{"compound": "Nb5Sn3", "space_group": "I4/mcm", "method": "DFT-r2SCAN", "total spin moment per formula unit [μB]": 0.00}
{"compound": "Fe5Si", "space_group": "No. 10", "method": "DFT (LDA)", "remark": "another spin order may be lower", "total spin moment per formula unit [μB]": 7.89}
{"compound": "LiMnCl3", "space_group": "No. 148", "method": "r2SCANh", "remark": "other calculations of this phase find no net moment", "total spin moment per formula unit [μB]": 5.0}
{"compound": "Li3Al2NiO6", "space_group": "C2/m", "method": "MS2", "remark": "another spin order may be lower", "total spin moment per formula unit [μB]": 1.00}